Sr3Al2P4 in C2/c
functional: r2SCAN
average longitudinal optical (LO) phonon energy: 33 meV

La4O12Zr3 in #1, Nb incorporated on the Zr sublattice, 1a site at (0.72, 0.41, 0.88)
functional: r2SCAN with HSE06 band edges
number of unpaired electrons in the +1 charge state: 0.00
number of unpaired electrons in the 0 charge state: 1

PtC10N2H8Cl2F2 in #2
functional: r2SCAN+rVV10
average atomic basin volume of nitrogen from Bader analysis: 11.1 Å3
average atomic basin volume of hydrogen from Bader analysis: 5.8 Å3
average atomic basin volume of platinum from Bader analysis: 23.0 Å3
average atomic basin volume of carbon from Bader analysis: 9.6 Å3
average atomic basin volume of chlorine from Bader analysis: 30.6 Å3
average atomic basin volume of fluorine from Bader analysis: 16.0 Å3

Sc3RuSi3 in C2/m, spin-orbit: if heavy
functional: r2SCAN with the coupling to phonons
γ (r2SCAN, with SOC correction if any): 8.78 mJ/(mol K²)

Cu8MgY3 in #160
functional: r2SCAN
E_form: -0.17 eV per atom

Y2Be2SiO7 in P-421m
functional: r2SCAN+U ΔSCF, scaled to measurement
est. first 4f-to-5d transition energy of Ce(III) in absorption: 3.33 eV

Ca2O3Zn in #71
functional: rigid-ion Morse (force field)
lowest zone-centre optic mode frequency (negative when imaginary): -99.44 cm⁻¹

LAMOX in #1
functional: r2SCAN
remark: signs depend on the cell's orientation
bare electronic contribution to r11: -0.65 pm/V
bare electronic contribution to r43: -0.27 pm/V
bare electronic contribution to r31: -0.21 pm/V
bare electronic contribution to r13: 0.22 pm/V
bare electronic contribution to r22: -0.16 pm/V
bare electronic contribution to r42: 0.14 pm/V

La6NbO12 in #148
functional: r2SCAN
volumetric mass density: 6.08 g/cm^3

cubic rubidium nickel fluoride in #221
functional: HSE06
computed lowest direct bandgap: 6.15 eV

Ni2CuIn in Pmmn
functional: r2SCAN
volume-normalized absorption cross section of a small nanosphere in water (400–700 nm): 21 μm²/μm³
volume-normalized absorption cross section of a small nanosphere in water (700–1350 nm): 5.9 μm²/μm³

neodymium arsenate in #14
functional: r2SCAN
E_form: -2.56 eV per atom